DFT results

Calculations on NiB in Cmcm (at 300 K) with r²SCAN yield a cubic-to-harmonic force ratio in percent at classical thermal displacements of 16, a four-phonon share of heat-carrying phonon scattering in per cent of 9 and a percentage of lattice thermal conductivity from wave-like tunnelling of 0.00.